{"formula": "In3 Ni3 Pd2", "sg": "No. 189", "xc": "r²SCAN", "calculated energy gap [eV]": 0.00}
{"formula": "Br8 Tc1 Zn2", "sg": "No. 12", "xc": "HSE", "calculated energy gap [eV]": 2.00}
{"formula": "N-phase NaNbO₃", "xc": "r²SCAN", "calculated energy gap [eV]": 3.33, "experiment": "NaNbO3 (Pbcm): band gap = 3.4 eV (photoconductivity)"}
{"formula": "beta-FeMoO₄", "sg": "No. 12", "xc": "r2SCAN+U", "calculated energy gap [eV]": 1.80}
{"formula": "Sc1 Se1 Te1", "sg": "No. 1", "xc": "HSE03", "calculated energy gap [eV]": 0.00}
{"formula": "ordered CdTe₀.₂₅S₀.₇₅", "sg": "No. 160", "xc": "HSE", "calculated energy gap [eV]": 0.67}
{"formula": "F3 Ni1", "sg": "No. 148", "case": "(112̄0) facet, thickness t = 9.6 Å", "xc": "vdW-DF", "calculated energy gap [eV]": 0.00}
{"formula": "ordered Ge₀.₅Si₀.₅O₂", "sg": "No. 7", "xc": "LAK", "calculated energy gap [eV]": 5.04}
{"formula": "ZnSbP", "sg": "I212121", "case": "on the lattice of ZnAsP", "xc": "HISS+SOC", "calculated energy gap [eV]": 0.83}
{"formula": "ordered Ge₀.₄Sn₀.₆", "sg": "No. 160", "xc": "HSEsol", "calculated energy gap [eV]": 0.00}
{"formula": "Ce1 O4 Sr2", "sg": "No. 55", "xc": "HSE", "calculated energy gap [eV]": 4.18}
{"formula": "H1 Te1 Y1", "sg": "No. 187", "xc": "HSE", "calculated energy gap [eV]": 2.25}
{"formula": "Bi1 Cu1 S3", "sg": "No. 62", "xc": "HSE", "calculated energy gap [eV]": 0.80}
{"formula": "Cl4 Pb1 Zn1", "sg": "No. 141", "xc": "HSE", "calculated energy gap [eV]": 5.02}
{"formula": "As1 Hg1 In1 Se1", "sg": "No. 160", "xc": "GW (G0W0@HSE06)", "calculated energy gap [eV]": 0.30}
{"formula": "K3Sr2OsO6", "sg": "C2/m", "xc": "HSE", "calculated energy gap [eV]": 2.95}
{"formula": "In1 La3 S6", "sg": "No. 18", "xc": "HSE", "calculated energy gap [eV]": 1.83}
{"formula": "Cl1 O3 Pu1 Rb1", "sg": "No. 11", "xc": "r2SCAN+U", "calculated energy gap [eV]": 1.61}
{"formula": "Mg3BN3", "sg": "P4/mmm", "case": "+1.6% biaxial strain in the (001) plane, other dimensions held", "xc": "optB88-vdW", "remark": "doubtful: the gap is so narrow that the bands may be crossed or inverted", "calculated energy gap [eV]": 0.11}
{"formula": "Ti4Al5", "sg": "I4/mmm", "xc": "r²SCAN", "calculated energy gap [eV]": 0.00}
{"formula": "Ba1 Ge2 Si1 Zn4", "sg": "No. 123", "xc": "SG4", "calculated energy gap [eV]": 0.00}
{"formula": "Cl6 K1 Na2 Y1", "sg": "No. 146", "xc": "r2SCAN+rVV10", "calculated energy gap [eV]": 5.88}
{"formula": "ordered Rb₀.₅K₀.₅Sr₀.₇₅Ca₀.₂₅As", "sg": "No. 42", "xc": "DD-r2SCANH", "calculated energy gap [eV]": 2.13}
{"formula": "ordered NpOI₀.₂₅Br₀.₇₅", "sg": "No. 107", "xc": "MVS", "remark": "doubtful: the gap is so narrow that the bands may be crossed or inverted", "calculated energy gap [eV]": 0.11}
{"formula": "Bi1 Cl6 K1 Mn1", "sg": "No. 149", "case": "ferromagnetic", "xc": "HSEsol", "calculated energy gap [eV]": 4.57}
{"formula": "Ag1 Cu3 Pt8", "sg": "No. 115", "xc": "HSE", "calculated energy gap [eV]": 0.00}
{"formula": "ordered Mg₀.₄Cd₀.₆S", "sg": "No. 119", "xc": "HSE", "calculated energy gap [eV]": 2.92}
{"formula": "Ba3 Bi4 Cu2 Mg2", "sg": "No. 164", "case": "(0001)-plane biaxial strain: -2%", "xc": "B1WC", "calculated energy gap [eV]": 0.65}
{"formula": "I1 O6 Sb4", "sg": "No. 12", "xc": "HSE", "calculated energy gap [eV]": 0.00}
{"formula": "As1 Cu1 O4 Tl2", "sg": "No. 4", "xc": "DD-RSH-CAM with spin-orbit coupling", "calculated energy gap [eV]": 3.81}
{"formula": "Ge2 In6 Pt1", "sg": "No. 189", "xc": "r²SCAN", "calculated energy gap [eV]": 0.00}
{"formula": "Ni3 Pd1", "sg": "No. 194", "xc": "HSE", "calculated energy gap [eV]": 0.00}